formula & space group & method & result \\
\hline
antifluorite potassium telluride & - & DFT (LDA) & volume of the conventional unit cell (12 atoms) 497.1 Å³; volume per atom 41.43 Å³ \\
YNiSb & F-43m & DFT-PBEsol & volume of the conventional unit cell 246.7 Å³; number of formula units Z 4 \\
K3CrAs2 & Ibam & DFT (r2SCAN) & volume of the conventional unit cell (Z = 4) 757.2 Å³ \\
LaBeSi & P-6m2 & DFT (LDA) & volume of the conventional unit cell 57.60 Å³; number of formula units Z 1; volume per atom 19.20 Å³ \\
NaBC & P63/mmc & DFT (r2SCAN) & volume of the conventional unit cell 56.72 Å³; number of atoms in the cell 6 \\
BaCd$_2$Sb$_2$ & P-3m1 & r2SCAN+rVV10 & volume of the conventional unit cell (Z = 1) 160.6 Å³ \\
Ag$_9$Li & Pmmm & DFT (r2SCAN) & volume of the conventional unit cell (Z = 1) 170.6 Å³ \\
Ti$_2$FeRu & Fm-3m & DFT (r2SCAN) & volume of the conventional unit cell 217.8 Å³; number of formula units Z 4 \\
PtCu$_2$Al$_4$ & Cmmm & DFT (r2SCAN) & volume of the conventional unit cell 203.7 Å³; number of atoms in the cell 14; volume per atom 14.55 Å³ \\
lithium indium diselenide & P-4m2 & optB88-vdW & volume of the conventional unit cell 106.6 Å³; number of formula units Z 1 \\
CsCl-type RhIn & Pm-3m & BEEF-vdW & volume of the conventional unit cell 34.50 Å³; number of atoms in the cell 2 \\
NbReB & Fmmm & DFT-PBE & volume of the conventional unit cell (Z = 8) 301.6 Å³ \\